Simulation summary

| Crystal | Symmetry | Theory | Result |
|---|---|---|---|
| KIn(TeO3)2 | Pnma | PBE0 | cell volume V (40 atoms) 669.6 Å³; volume per atom 16.74 Å³ |
| Ta2AlC MAX phase | - | DFT-r2SCAN | volume of the conventional unit cell 114.1 Å³; number of atoms in the cell 8; volume per atom 14.27 Å³ |
| Ho5Pd2In4 | Pbam, no. 55 | DFT-r2SCAN | unit cell volume (22 atoms) 523.2 Å³; volume per atom 23.78 Å³ |
| ScAg2Sb | P4/mmm, no. 123 | PET-OMAD-S (machine-learned potential) | unit cell volume 77.74 Å³; number of formula units Z 1 |